First-principles data

CdGeO3 ilmenite (space group R-3), carriers: electrons / a thermal average over PBEsol's bands (fitted to HSE06's) / electrons' conductivity mass on HSE06's bands: 0.249 mₑ